Computed values

ScAs3O9 [Cc]
functional: r²SCAN
theoretical Eg of the non-polar reference phase: 4.07 eV

Rb3SmP2S8 [P21]
functional: r²SCAN+rVV10
remark: 4f levels left out
theoretical Eg of the non-polar reference phase: 2.41 eV

tetragonal BaTiO3 [P4mm]
functional: r²SCAN
theoretical Eg of the non-polar reference phase: 2.17 eV

Ga3AlN4 [Pm]
functional: r²SCAN
theoretical Eg of the non-polar reference phase: 1.48 eV